| Crystal | Symmetry | System | Method | Result |
|---|---|---|---|---|
| InAlN2 | I-42d | C on N's site | r²SCAN with HSE06 band edges | zero-phonon energy for hole capture at a centre of charge -1 1.47 eV; Franck-Condon shift dFC for capture of a hole by a center of charge -1 0.40 eV; average vibrational quantum for hole capture by a center of charge -1 59 meV; lower bound on the HR factor for hole capture at charge -1 6.8 |
| CsMnScSe3 | Cmcm, #63 | - | r²SCAN+rVV10 | largest sphere-integrated spin magnetic moment 4.05 μ_B |